Within r²SCAN, YNi2Ga3 (Cmcm) is found to have an interband ε2 (0.5 eV) of 44, an interband ε2 (0.75 eV) of 31, an interband ε2 (1 eV) of 27, an interband ε2 (1.25 eV) of 29, an interband ε2 (1.5 eV) of 25 and an interband ε2 (2 eV) of 15.

Zr4NiSi4 (C2/m) was studied in r²SCAN, where its interband ε2 (3 eV) equals 14 and its interband ε2 (5 eV) equals 12.

Within r²SCAN, HfTiPd (P4/nmm) is found to have an interband ε2 (0.5 eV) of 30, an interband ε2 (0.75 eV) of 40, an interband ε2 (1 eV) of 39, an interband ε2 (1.25 eV) of 33, an interband ε2 (1.5 eV) of 35 and an interband ε2 (2 eV) of 23.

Within r²SCAN, Sr2PdCu (P21/m) is found to have an interband ε2 (0.5 eV) of 16, an interband ε2 (0.75 eV) of 14, an interband ε2 (1 eV) of 17, an interband ε2 (1.25 eV) of 16, an interband ε2 (1.5 eV) of 16 and an interband ε2 (2 eV) of 11.

Within r²SCAN, La6Co2Ru (C2/m) is found to have an interband ε2 (0.5 eV) of 60, an interband ε2 (0.75 eV) of 46, an interband ε2 (1 eV) of 34, an interband ε2 (1.25 eV) of 30, an interband ε2 (1.5 eV) of 28 and an interband ε2 (2 eV) of 25.

Within r²SCAN, SrCa2LaAg4 (R-3m) is found to have an interband ε2 (3 eV) of 4.9 and an interband ε2 (5 eV) of 4.1.

Mg2NbIn4 (I4/mmm) was studied in r²SCAN, where its interband ε2 (0.5 eV) equals 48, its interband ε2 (0.75 eV) equals 34, its interband ε2 (1 eV) equals 18, its interband ε2 (1.25 eV) equals 13, its interband ε2 (1.5 eV) equals 13 and its interband ε2 (2 eV) equals 18.

Within r²SCAN, ordered CaPt2Ge0.5Si1.5 (P-4m2) is found to have an interband ε2 (3 eV) of 6.7 and an interband ε2 (5 eV) of 6.4.

Within r²SCAN, Hf5C4N (Immm) is found to have an interband ε2 (0.5 eV) of 19, an interband ε2 (0.75 eV) of 9.9, an interband ε2 (1 eV) of 6.2, an interband ε2 (1.25 eV) of 9.0, an interband ε2 (1.5 eV) of 8.6 and an interband ε2 (2 eV) of 10.

ordered Ba0.5Sr0.5PdTl2 (Amm2) was studied in r²SCAN, where its interband ε2 (0.5 eV) equals 60, its interband ε2 (0.75 eV) equals 41, its interband ε2 (1 eV) equals 38, its interband ε2 (1.25 eV) equals 26, its interband ε2 (1.5 eV) equals 17 and its interband ε2 (2 eV) equals 17.

Within r²SCAN, ScNiGa (Pnma) is found to have an interband ε2 (0.5 eV) of 85, an interband ε2 (0.75 eV) of 43, an interband ε2 (1 eV) of 24, an interband ε2 (1.25 eV) of 20, an interband ε2 (1.5 eV) of 18 and an interband ε2 (2 eV) of 20.

LaCo3Ni2 (P6/mmm) was studied in r²SCAN, where its interband ε2 (3 eV) equals 14 and its interband ε2 (5 eV) equals 8.0.

Ti2NiCu3 (Fddd) was studied in r²SCAN, where its interband ε2 (0.5 eV) equals 81, its interband ε2 (0.75 eV) equals 70, its interband ε2 (1 eV) equals 47, its interband ε2 (1.25 eV) equals 33, its interband ε2 (1.5 eV) equals 26 and its interband ε2 (2 eV) equals 21.

Within r²SCAN+rVV10, Sr3InO (C2/m) is found to have an interband ε2 (3 eV) of 3.6 and an interband ε2 (5 eV) of 3.3.

La2IrAg (Pnma) was studied in r²SCAN, where its interband ε2 (0.5 eV) equals 82, its interband ε2 (0.75 eV) equals 40, its interband ε2 (1 eV) equals 27, its interband ε2 (1.25 eV) equals 16, its interband ε2 (1.5 eV) equals 18 and its interband ε2 (2 eV) equals 16.

Within r²SCAN, Sc3Zr2NbN6 (C2/m) is found to have an interband ε2 (3 eV) of 2.1 and an interband ε2 (5 eV) of 5.8.

Mg6InGa5 (Immm) was studied in r²SCAN, where its interband ε2 (0.5 eV) equals 31, its interband ε2 (0.75 eV) equals 11, its interband ε2 (1 eV) equals 38, its interband ε2 (1.25 eV) equals 25, its interband ε2 (1.5 eV) equals 11 and its interband ε2 (2 eV) equals 20.

Hf6RhSe2 (P-62m) was studied in r²SCAN, where its interband ε2 (0.5 eV) equals 51, its interband ε2 (0.75 eV) equals 48, its interband ε2 (1 eV) equals 39, its interband ε2 (1.25 eV) equals 29, its interband ε2 (1.5 eV) equals 35 and its interband ε2 (2 eV) equals 23.

Within r²SCAN, Nb5Pd (Cmmm) is found to have an interband ε2 (0.5 eV) of 98, an interband ε2 (0.75 eV) of 89, an interband ε2 (1 eV) of 75, an interband ε2 (1.25 eV) of 56, an interband ε2 (1.5 eV) of 46 and an interband ε2 (2 eV) of 27.

YRh3SiB (P-6m2) was studied in r²SCAN, where its interband ε2 (0.5 eV) equals 61, its interband ε2 (0.75 eV) equals 26, its interband ε2 (1 eV) equals 40, its interband ε2 (1.25 eV) equals 22, its interband ε2 (1.5 eV) equals 16 and its interband ε2 (2 eV) equals 16.

Within r²SCAN, Pd2PtAu9 (P4/mmm) is found to have an interband ε2 (3 eV) of 12 and an interband ε2 (5 eV) of 5.2.

Within r²SCAN, PdCuSn (I4mm) is found to have an interband ε2 (0.5 eV) of 11, an interband ε2 (0.75 eV) of 50, an interband ε2 (1 eV) of 36, an interband ε2 (1.25 eV) of 26, an interband ε2 (1.5 eV) of 19 and an interband ε2 (2 eV) of 8.8.

YNi2B2 (C2/c) was studied in r²SCAN, where its interband ε2 (0.5 eV) equals 57, its interband ε2 (0.75 eV) equals 42, its interband ε2 (1 eV) equals 31, its interband ε2 (1.25 eV) equals 23, its interband ε2 (1.5 eV) equals 22 and its interband ε2 (2 eV) equals 15.

Ti5GaAs2 (I4/mcm) was studied in r²SCAN, where its interband ε2 (0.5 eV) equals 67, its interband ε2 (0.75 eV) equals 52, its interband ε2 (1 eV) equals 39, its interband ε2 (1.25 eV) equals 25, its interband ε2 (1.5 eV) equals 24 and its interband ε2 (2 eV) equals 17.